First-principles data

GaB2N3 [C2/m] by rev-vdW-DF2 → cell volume V (24 atoms) 254.6 Å³
NaMgF3 [Cmcm] by SevenNet-l3i5 (machine-learned potential) → cell volume V (20 atoms) 228.9 Å³
PtRe₃Ta₄ [Im3̄m] by PBE → cell volume V 265.1 Å³, number of atoms in the cell 16, volume per atom 16.57 Å³
AsGa₄NP₂ [R3m] by PBEsol → cell volume V (hexagonal axes) 443.2 Å³, number of atoms in the cell 24